At the r²SCAN+rVV10 level, MgRhBi (I4/mmm) shows a net magnetic moment per formula unit of 0.00 μB.
According to SOGGA, Mn₄CoPd₁₅ (P4/mmm) (remark: another spin order may be lower) has a net moment of 21.43 μB per formula unit.
At the r²SCAN+rVV10 level, K2Ac2NpS6 (C2/m) shows a magnetic moment per formula unit of 3.00 μB.
At the r²SCAN+rVV10 level, PbHg₁₀TcTe₄S₈ (P1) shows a net magnetic moment of 0.00 μB/formula unit.
According to PBE+U, AgNi₃F₇ (Imma) has a magnetic moment of 0.00 μB per formula unit.
According to r²SCAN+rVV10, AgRh2Ir3Sb4Te2Se6 (P3) has a total spin moment per formula unit of 0.00 μB.
According to HSEsol, MgHgSe₂ (Pmn2₁) has a net magnetic moment per formula unit of 0.00 μB.
According to r²SCAN, Hf₄NbN₅ (I4/m) has a total spin moment per formula unit of 0.00 μB.
At the r²SCAN+rVV10 level, BaRhH₂ (P4/mmm) shows a net magnetic moment per formula unit of 0.00 μB.
At the rev-vdW-DF2 level, HgAsI (P2₁/m) shows a net moment of 0.00 μB/formula unit.
At the r²SCAN level, MnB₃ (P-6m2) shows a total magnetic moment of 0.00 μB/formula unit.
According to r²SCAN, Eu₅Pb₃ (I4/mcm) has a net moment per formula unit of 0.00 μB.
At the r²SCAN level, Sc3Mg2Tc (P-3m1) shows a magnetic moment of 0.00 μB/formula unit.
At the TM level, Fe4IrPdSi2 (P-4m2) (remark: another spin order may be lower) shows a magnetic moment of 10.01 μB/formula unit.
At the r²SCAN+rVV10 level, KCuO (I4/mmm) shows a magnetic moment per formula unit of 0.00 μB.
According to r²SCAN, half-Heusler ZrPdPb has a magnetic moment of 0.00 μB/formula unit.